Al2Cu2MgPd2Ti (#115) by DFT (r2SCAN) => bulk modulus 134 GPa
TiSnTe6 (C2/m) by r²SCAN+rVV10 => bulk modulus 24 GPa
Al2Cr3O12 (R-3) by DFT (r2SCAN) => bulk modulus 33 GPa
palladium(II) hexafluoroantimonate (#2) by r²SCAN+rVV10 => bulk modulus 23 GPa
ORbZn (#71) by r²SCAN+rVV10 => bulk modulus 31 GPa
Ca2EuZn2 (#65) by MACE-MPA-0 (machine-learned potential) => bulk modulus 27 GPa
GeIn2Se6Si (#157) by r²SCAN+rVV10 => bulk modulus 32 GPa
CdPSbSn (#24) by r²SCAN+rVV10 => bulk modulus 53 GPa
V2Ni9Cu (P4/mmm) by DFT (r2SCAN) => bulk modulus 229 GPa
CuP2Y (#119) by DFT (PBEsol) => bulk modulus 110 GPa
Ca2NiPt2 (Immm) by DFT (r2SCAN) => bulk modulus 98 GPa
wittichenite-type Cu3S3Sb by DFT (r2SCAN) => bulk modulus 46 GPa